DFT results

- Y2NiAg (#38): r²SCAN-L density of states within about 0.2 eV of the Fermi energy 0.691 states/eV per atom, average band velocity magnitude at E_F 3.851 10⁵ m/s
- Rb2RaO2 (#14): r²SCAN+rVV10 d_NN(Ra–O) 2.53 Å, d_NN(Rb–O) 2.76 Å
- KAgTiF6 (#149): SevenNet-0+D3(BJ) (machine-learned potential) lowest optical phonon frequency at Γ (imaginary shown as negative) -33.17 1/cm
- ZnIn2Te2Se2 (#5): r²SCAN+rVV10 elastic stiffness C11 82.8 GPa, elastic stiffness C12 28.4 GPa, elastic stiffness C13 11.3 GPa, elastic stiffness C22 46.6 GPa, elastic stiffness C23 24.5 GPa, elastic stiffness C33 56.5 GPa